With DFT (r2SCAN), we obtain for Rb3TlO3 (P21/c) an elastic constant C11 of 48.5 GPa, an elastic constant C12 of 27.1 GPa, an elastic constant C13 of 31.8 GPa, an elastic constant C22 of 47.0 GPa, an elastic constant C23 of 21.0 GPa and an elastic constant C33 of 50.5 GPa. With r2SCAN+rVV10 with HSE06 band edges, we obtain for Se vacancy in InAsSe3 (Cmc21) (site 4a at 0 0.08 0.34, in the growth that favours it most) (remark: further charges may be stable) an energy of defect formation with the Fermi level at the gap centre of 1.31 eV. Calculations on CuPt-ordered Ga0.5Al0.5As with hybrid DFT (HSE06) yield a formation energy per atom of -0.53 eV/atom. Calculations on Co3Al2Si3O12 garnet with vdW-DF2 yield a spin moment of cobalt of 2.55 μ_B. Calculations on conduction electrons in ordered Ba0.2Ca0.8Te (C2/m) with r2SCAN with spin–orbit coupling yield a thermoelectric power (TEP) at 600 K with doping of 1e+18 per cubic centimetre of -579 μV K⁻¹, a thermoelectric power (TEP) at 600 K with doping of 1e+19 per cubic centimetre of -381 μV K⁻¹, a thermoelectric power (TEP) at 600 K with doping of 1e+20 per cubic centimetre of -193 μV K⁻¹ and a thermoelectric power (TEP) at 600 K with doping of 1e+21 per cubic centimetre of -53 μV K⁻¹. With DFT (r2SCAN), we obtain for MgCu4Sb2 (P42/mnm) a Drude plasma frequency of 3.68 eV, an rms electron group velocity at E_F of 6.60 ×10⁵ m/s, a product of electrical resistivity ρ and carrier mean free path λ of 25.3 ×10⁻¹⁶ Ω m², a smallest principal plasma frequency of 3.03 eV, an ω_p,max of 4.71 eV and a ρλ product along the best axis of 16.5 ×10⁻¹⁶ Ω m². With HSE06 with spin–orbit coupling, we obtain for the GaAs/In0.0625Ga0.9375As0.625P0.375 heterojunction on a (001) GaAs substrate an electron barrier from GaAs into In0.0625Ga0.9375As0.625P0.375 of 0.120 eV, a hole barrier from GaAs into In0.0625Ga0.9375As0.625P0.375 of 0.121 eV, a theoretical band gap of GaAs of 1.304 eV and a theoretical band gap of In0.0625Ga0.9375As0.625P0.375 of 1.545 eV. With DFT-PBEsol, we obtain for UPd2Ge2 (I4/mmm) a formation energy per atom of -0.43 eV/atom. With r2SCAN+rVV10, we obtain for AuSnBi2 (P4/nmm) a DOS at E_F with SOC of 0.50 per eV per atom. With DFT (r2SCAN), we obtain for BaAu2Ga2Sn (P-3m1) a hyperbolic bandwidth of 0.00 eV and an absorptive part ε_2 of the interband dielectric function averaged from 800 to 2500 nm of 46. Calculations on Cd3GeBr8 (R-3m) with r2SCAN+rVV10 yield a cell volume per atom of 28.9 A^3/atom. Calculations on (H3O)Br·H2O (P21/c) with r2SCAN+rVV10 yield an elastic constant C46 of -2.0 GPa. With DFT (r2SCAN), we obtain for VNiSi (Pnma) (remark: may be too low, without LO-TO splitting) an upper limit of the phonon spectrum of 435 1/cm. Calculations on BaSrAuP (F-43m) with HSE06 with spin–orbit coupling yield an intrinsic conductivity per unit relaxation time (σ/τ) at T = 600 K of 0.0035 ×10¹⁸ per Ω m s and an intrinsic conductivity per unit relaxation time (σ/τ) at T = 900 K of 0.12 ×10¹⁸ per Ω m s. Calculations on Ca2Ga7Ge (P-4m2) with DFT (r2SCAN) yield a calcium electric field gradient (V_zz) of 0.55 ×10²¹ V/m², a Ca quadrupolar asymmetry parameter η_Q of 0.42, a size of the Ca NMR quadrupolar coupling C_Q of 0.543 MHz, a highest nuclear quadrupole resonance frequency of calcium of 0.114 MHz, a germanium electric field gradient (V_zz) of -8.52 ×10²¹ V/m² and a Ge quadrupolar asymmetry parameter η_Q of 0.00. Calculations on Tl2Cr2AsS6 (C2/m) with hybrid DFT (HSE06) yield a theoretical band-gap energy of 0.86 eV. With r2SCAN with spin–orbit coupling, we obtain for conduction electrons in Ba3AsN (C2/m) a peak thermoelectric power factor per relaxation time at 300 K for a thermopower magnitude of 100 μV/K or more of 7.9 ×10¹⁰ W/(m K² s). With DFT (r2SCAN), we obtain for PbLuCuS3 (Cmcm) a distance to the convex hull of 0.0 meV per atom, a cohesive energy per atom of 4.59 eV/atom, a crystal density of 7.15 g/cm3 and a formation energy with SOC of -1.225 eV/atom. As measured, PbLuCuS3 (phase not stated) has a density of 7.124 g/cm³ (orthorhombic, calculated from X-ray cell). Calculations on Mn2Hf3S8 (C2/m) (at 600 K) with DFT (r2SCAN) yield a phonon frequency at which cumulative κ_lat reaches 50% of the total of 35 1/cm and a phonon frequency at which cumulative κ_lat reaches 90% of the total of 104 1/cm. With DFT (r2SCAN), we obtain for Na2MnHfS4 (P2/m) an electron DOS effective mass of 1.4 m0, a conduction-band effective DOS at 300 K of 4.2e+19 cm^-3, a ΔE to next CB (same spin) of 0.56 eV, an effective mass of holes of 1.6 m0, a valence-band density-of-states effective mass of 2.8 m0 and a VB effective density of states at 300 K of 1.2e+20 cm^-3. With DFT (r2SCAN), we obtain for ZnGa4Sn (C2/m) a DOS at E_F with SOC of 0.37 per eV per atom. Calculations on Mg2BeN2 (R-3m) with DFT (r2SCAN) yield a crystal density of 2.30 g/cm3, a ΔE vs. competing phases of 102 meV per atom and a cohesive energy per atom of 4.33 eV/atom. Calculations on LaLuZrGa2 (I-4m2) (at 8 GPa) with hybrid DFT (HSE06) yield a cell volume per atom of 22.8 A^3/atom. With hybrid DFT (HSE06), we obtain for MnZr4Se8 (C2/m) a theoretical band-gap energy of 0.00 eV. With DFT (r2SCAN), we obtain for BaAu3Ga4 (P4/mmm) a C_abs/V of a small sphere in water (400–700 nm) of 17 μm²/μm³ and a C_abs/V of a small sphere in water (700–1350 nm) of 3.9 μm²/μm³. With DFT (r2SCAN), we obtain for AgBF4(001) (Pnma) (outermost layer F, subsurface F and Ag) a mean of the two principal surface stresses (tension positive) of 0.7 N/m. Calculations on ScGa2AlS6 (C2/c) with DFT (r2SCAN) yield a scandium electric field gradient (V_zz) of 0.75 ×10²¹ V/m², a Sc quadrupolar asymmetry parameter η_Q of 0.90, a size of the Sc NMR quadrupolar coupling C_Q of 3.98 MHz, a highest nuclear quadrupole resonance frequency of scandium of 0.778 MHz, a gallium electric field gradient (V_zz) of 2.99 ×10²¹ V/m² and a Ga quadrupolar asymmetry parameter η_Q of 0.88. Calculations on Cu3Cr8SnS16 (R3m) with DFT (r2SCAN) yield a n(Cu 3d) per atom summed over filled states of 9.6, a centroid of the occupied Cu 3d PDOS (E_F = 0) of -1.98 eV, a n(Cr 3d) per atom summed over filled states of 4.7, a centroid of the occupied Cr 3d PDOS (E_F = 0) of -2.46 eV, a n(Sn 5s) per atom summed over filled states of 1.2 and a centroid of the occupied Sn 5s PDOS (E_F = 0) of -9.47 eV. With DFT (r2SCAN), we obtain for CaMgGa4 (P-6m2) a Drude plasma frequency of 3.54 eV, an rms electron group velocity at E_F of 6.93 ×10⁵ m/s, a product of electrical resistivity ρ and carrier mean free path λ of 28.4 ×10⁻¹⁶ Ω m², a smallest principal plasma frequency of 2.67 eV, an ω_p,max of 3.90 eV and a ρλ product along the best axis of 23.3 ×10⁻¹⁶ Ω m². Calculations on Y2SbO2 (I4/mmm) with DFT (r2SCAN) yield an average partial charge on yttrium by Bader partitioning of 2.10 e, an average partial charge on antimony by Bader partitioning of -1.33 e and an average partial charge on oxygen by Bader partitioning of -1.43 e. With DFT (r2SCAN), we obtain for Nb2WFe (P4/mmm) a bulk elastic modulus of 197 GPa. With DFT (r2SCAN), we obtain for Sr2Mg3Cu2 (C2/m) a spectral reflectance R(λ) at 450 nm of 64 %, a spectral reflectance R(λ) at 550 nm of 70 %, a spectral reflectance R(λ) at 633 nm of 70 % and a spectral reflectance R(λ) at 650 nm of 70 %.